Calculated properties

r2SCAN+rVV10 predicts that Ga₀.₄Sn₀.₄In₀.₂O₁.₇ glass (remark: a learned potential made the glass) has a κ_min (Cahill-Pohl, 300 K) of 1.0 W m-1 K-1, a Cahill minimum lattice thermal conductivity κ_min at high temperature of 1.1 W m-1 K-1, a P-wave velocity V_P of 5.32 km/s and a transverse acoustic velocity of 2.78 km/s.
r2SCAN+rVV10 predicts that Al₀.₆₂Si₀.₃Ba₀.₀₈OxNy glass (N/(N+O) = 0.34) (remark: a learned potential made the glass; this method failed its lab check; its conductivities tend to be low) has an Allen-Feldman thermal conductivity at 100 K of 0.439 W m-1 K-1, an Allen-Feldman thermal conductivity at 150 K of 0.683 W m-1 K-1, an Allen-Feldman thermal conductivity at 200 K of 0.867 W m-1 K-1, an Allen-Feldman thermal conductivity at 250 K of 1.00 W m-1 K-1, an Allen-Feldman thermal conductivity at 400 K of 1.23 W m-1 K-1 and an Allen-Feldman thermal conductivity at 500 K of 1.31 W m-1 K-1.
TM predicts that monoclinic BiSnS (C2/m) (at 3 GPa) has a computed energy gap of 0.00 eV.
PBE0-1/3 gives orthorhombic AgMg₂Br₅ (Cmcm) a volume per atom of 27.9 Å³/atom.
r2SCAN+rVV10 shifted to the HSE06 gap predicts that monoclinic ZnN₆ (P2₁/c) has a n (λ = 589 nm, E at 19° to a) of 1.55, a b-axis refractive index at 589 nm of 2.04 and a n at 589 nm along the indicatrix axis 40° from the crystallographic c axis of 2.19.
HSE06 gives hexagonal LuMg₆Ca (P6̄m2) (remark: doubtful: it includes the strain energy of another functional's geometry) a ΔH_f of -0.03 eV per atom.
r2SCAN+rVV10 gives rhombohedral HfCaSb₂ (R3m) a nearest-neighbour bond length d(Hf–Sb) of 2.90 Å and a nearest-neighbour bond length d(Ca–Sb) of 3.15 Å.
r2SCAN+U+rVV10 gives triclinic C₄H₄Mn₃O₁₀P₂ (P1̄) a net spin moment of 0.22 μB per atom.
r²SCAN predicts that tetragonal CuZr₄ (I4/m) has a volume-normalized absorption cross section of a small nanosphere in water (400–700 nm) of 14 μm²/μm³ and a volume-normalized absorption cross section of a small nanosphere in water (700–1350 nm) of 4.8 μm²/μm³.
HSE06 gives monoclinic FeMn₂BaSi₂O₉ (C2) a computed energy gap of 2.15 eV.
r2SCAN with HSE06 band edges predicts that a vacancy on the vanadium sublattice (v_V) in α-V₂Mg₂O₇ (site 4e at 0.36 0.74 0.03) (remark: further charges may be stable) has an unpaired electron number in the q = +2 state of 1, an unpaired electron number in the q = +1 state of 0.00, an unpaired electron number in the q = 0 state of 1, an unpaired electron number in the q = -1 state of 0.00, an unpaired electron number in the q = -3 state of 0.00 and an unpaired electron number in the q = -5 state of 0.00.
r²SCAN gives monoclinic Ta₆S (C2/c) (at 600 K) a phonon frequency below which 50% of the heat is carried of 49 1/cm and a phonon frequency below which 90% of the heat is carried of 143 1/cm.